DFT results

Cs2AmBr5 (space group Pnma) / r2SCAN+rVV10 / ΔE_hull 21 meV per atom / cohesive energy per atom 3.43 eV per atom / ρ_calc 4.83 g/cm³ / energy of formation including the spin-orbit interaction -1.994 eV per atom
V2Mo4Al3C3 (space group C2/c) / DFT (r2SCAN) / V 3d PDOS per atom integrated over occupied states 3.9 / DOS-weighted average of E − E_F over occupied V 3d states -2.65 eV / Mo 4d PDOS per atom integrated over occupied states 5.2 / DOS-weighted average of E − E_F over occupied Mo 4d states -3.49 eV / Al 3p PDOS per atom integrated over occupied states 2.2 / DOS-weighted average of E − E_F over occupied Al 3p states -3.64 eV
C20H30Br2Th (space group Fmm2) / r2SCAN+rVV10 / ρ_calc 2.10 g/cm³
Pt2Cu3Zn6 (space group P1) / DFT (r2SCAN) / E_form -0.3 eV per atom
PdCd (space group P4/mmm) / DFT (r2SCAN) / E_form -0.5 eV per atom
Ta3W5 (space group Im-3m) / DFT-LDA / bulk modulus 291 GPa
V4C3As (space group P63/mmc) / DFT (r2SCAN) / PDOS(E_F) of vanadium 3d orbitals per eV per atom of V 0.99 / PDOS(E_F) of carbon 2p orbitals per eV per atom of C 0.11 / PDOS(E_F) of arsenic 4s orbitals per eV per atom of As 0.039 / PDOS(E_F) of arsenic 4p orbitals per eV per atom of As 0.24
GaAlAsSb(010) surface (space group Pmc21), film thickness 21.6 Å / HSE12s / calculated electronic band gap 0.9 eV
Y8Te3 (space group R-3m) / DFT (PBEsol) / DOS near E_F (about ±0.4 eV) 1.119 states/eV per atom
LiRu7Rh4 (space group P-6m2), pair: Rh Ru / a learned potential / energy cost of the most favorable two-atom site exchange from a machine learning interatomic potential, in cells relaxed by that potential and not by DFT -0.03 eV / lowest alternative site-ordering energy with the crystal as zero, by MLIP on cells optimised with the MLIP and not DFT (smallest cells, or any cell when clearly below zero) 0.0 meV per atom
LiCoB4 (space group Cmmm), spin-orbit: if heavy / r2SCAN with the coupling to phonons / γ (r2SCAN, with SOC correction if any) 5.02 mJ/(mol K²)
MgZn2Cl6 (space group C2/m), -2.25% biaxial strain parallel to (001), zero out-of-plane strain / rVV10 / energy relative to the unstrained structure 5.549 meV per atom / mean in-plane stress (negative in compression) -1.921 GPa